Simulation summary

Formula; Space group; Method; Result
cubic FeO2 (iron dioxide); Fd-3m, cubic; vdW-DF2; "volume of the unit cell 535.3 Å³; number of atoms in the cell 48; volume per atom 11.15 Å³"
tetragonal Zn3SSe2; P4/nmm, tetragonal; LDA; "unit cell volume 230.7 Å³; number of formula units Z 2"
trigonal KLiZnS2; P3m1, trigonal; r2SCAN; unit cell volume (5 atoms) 103.8 Å³
K2NiF4-type Ba2RuO4; I4/mmm, tetragonal; r2SCAN; "volume of the unit cell 214.3 Å³; number of formula units Z 2; volume per atom 15.31 Å³"
rhombohedral ThIBr; R3m, rhombohedral; r2SCAN+D4; unit cell volume (hexagonal axes, Z = 3) 309.0 Å³
monoclinic Bi3GaS3Te3; Pm, monoclinic; rev-vdW-DF2; "volume of the unit cell 295.4 Å³; number of atoms in the cell 10"
Y3InN; Pm-3m; BEEF-vdW; "volume of the conventional unit cell 112.4 Å³; number of formula units Z 1"
monoclinic Cu2B2STeSe2; C2, monoclinic; PET-MAD-S 1.6 (machine-learned potential); cell volume (16 atoms) 276.2 Å³
tetragonal GeSeS; P-4m2, tetragonal; r2SCAN+D3(BJ); conventional cell volume (Z = 2) 143.0 Å³
stillwellite-type lead borophosphate; -; r2SCAN; "cell volume V 285.4 Å³; number of atoms in the cell 24; volume per atom 11.89 Å³"
HgPt2I6; Pc; r2SCAN+rVV10; "unit cell volume 652.0 Å³; number of formula units Z 2"
hexagonal ZrPdSn; P6_3/mmc, hexagonal; SevenNet-0 (machine-learned potential); "unit-cell volume 116.0 Å³; number of atoms in the cell 6; volume per atom 19.33 Å³"
cubic LiAg2Al; Pm-3m, cubic; r2SCAN; unit-cell volume (Z = 4) 247.5 Å³
cubic RuPtGaAl; F-43m, cubic; PBEsol; cell volume V (Z = 4) 218.6 Å³
orthorhombic C3H5I5NNb; Pna2_1, orthorhombic; PET-MAD-S 1.6+D3(BJ) (machine-learned potential); volume of the conventional unit cell (60 atoms) 1410 Å³
orthorhombic Li2SiO3 (lithium metasilicate); Cmc2_1, orthorhombic; r2SCAN; "cell volume 234.5 Å³; number of formula units Z 4; volume per atom 9.770 Å³"
Cd3HgS4; Amm2; r2SCAN; "unit cell volume 430.7 Å³; number of formula units Z 2"
tetragonal Ag2Th2N2TeSe; P4/nmm, tetragonal; r2SCAN; "cell volume V 337.1 Å³; number of atoms in the cell 16"
trigonal SnGe5Se5Te; P3m1, trigonal; BEEF-vdW; "conventional cell volume (12 atoms) 323.2 Å³; volume per atom 26.94 Å³"
HP2-silicon disulfide; P2_1/c, monoclinic; PET-OMat-S (machine-learned potential); "unit cell volume 865.8 Å³; number of formula units Z 12"
rhombohedral Mg2HgZn2O5; R3m, rhombohedral; optPBE-vdW; "conventional cell volume (hexagonal axes) 400.5 Å³; number of formula units Z 3"
monoclinic AlBO3 (aluminum orthoborate); C2/c, monoclinic; r2SCAN0; "volume of the unit cell (Z = 8) 293.6 Å³; volume per atom 7.340 Å³"
orthorhombic Hf2GaAl; Amm2, orthorhombic; r2SCAN; "cell volume 147.8 Å³; number of formula units Z 2"
GaAlNAs; P3m1; rev-vdW-DF2; unit cell volume (Z = 1) 68.42 Å³
trigonal CaZn2N2; P-3m1, trigonal; BEEF-vdW; volume of the unit cell (5 atoms) 64.05 Å³
orthorhombic PbPdO2 (lead palladium oxide); Imma, orthorhombic; r2SCAN+rVV10; volume of the unit cell (Z = 4) 238.9 Å³
Pt2B; P-3m1; vdW-DF-cx; "unit cell volume (Z = 1) 39.18 Å³; volume per atom 13.06 Å³"
tetragonal Cu2InBS4; I-42m, tetragonal; r2SCAN; "volume of the unit cell 276.5 Å³; number of atoms in the cell 16"
GaAl3As4; Cm; PET-OMAD-S (machine-learned potential); "cell volume V 365.9 Å³; number of formula units Z 2"
BeGeP2; I-42d; HSE06; "unit cell volume 278.1 Å³; number of atoms in the cell 16"
cubic TaFe; Pm-3m, cubic; RPBE; "unit cell volume 29.55 Å³; number of formula units Z 1"
trigonal SnSi3; P3m1, trigonal; PET-OMat-S (machine-learned potential); "unit-cell volume 379.8 Å³; number of formula units Z 4; volume per atom 23.73 Å³"